Simulation summary

1. cubic CsPaPo<sub>3</sub> (Pm-3m): r2SCAN+rVV10 shifted to the HSE06 gap direct optical absorption coefficient α at λ = 589 nm 17 per μm, theoretical maximum power conversion efficiency of a 0.5 μm thick solar cell from direct absorption 19.5 %
2. half-Heusler ZrCoAs: r2SCAN shifted to the HSE06 gap direct optical absorption coefficient α at λ = 589 nm 0.00 per μm, theoretical maximum power conversion efficiency of a 0.5 μm thick solar cell from direct absorption 6.4 %
3. cubic V<sub>4</sub>SiTe<sub>4</sub>S<sub>4</sub> (F-43m): r2SCAN shifted to the HSE06 gap direct optical absorption coefficient α at λ = 589 nm 13 per μm, theoretical maximum power conversion efficiency of a 0.5 μm thick solar cell from direct absorption 27.9 %
4. cubic Ba<sub>6</sub>CmO<sub>8</sub> (Fm-3m): r2SCAN shifted to the HSE06 gap direct optical absorption coefficient α at λ = 589 nm 0.00 per μm, theoretical maximum power conversion efficiency of a 0.5 μm thick solar cell from direct absorption 20.5 %